Calculated properties

Compound, Space group, Functional, Result
monoclinic Cd2HgS2Te, "Cm, no. 8", PET-MAD-S 1.6 (machine-learned potential), unit cell volume (Z = 2) 342.7 Å³
tetragonal strontium chromium niobium oxide (Sr2CrNbO6), "I4/m, no. 87", r²SCAN+rVV10, volume of the conventional unit cell (Z = 2) 242.2 Å³
hcp Mg, P63/mmc, DFT (PBEsol), unit-cell volume (2 atoms) 45.00 Å³
orthorhombic V-Ni-Ga compound V12NiGa3, "Pmmm, no. 47", r2SCAN meta-GGA, unit-cell volume (Z = 1) 212.6 Å³; volume per atom 13.29 Å³